Calculated properties

Au₅Zn₂Ga₂ in #12, (100) facet, 13.8 Å film by HSE06 (remark: doubtful: it includes the strain energy of another functional's geometry) → surface energy 0.73 J/m2
CuCdAlTe₃ in #21, (001) facet by r²SCAN (remark: may be polar) → surface energy 0.74 J/m2
SrNiSiN in #129, (100) facet, 5.6 Å film by SevenNet-0 (machine-learned potential) → surface energy 0.95 J/m2
Cs₄Na₂Li₂Cu₂Ga₂Se₅S₃ in #5, (001) facet by r²SCAN (remark: may be polar) → surface energy 0.75 J/m2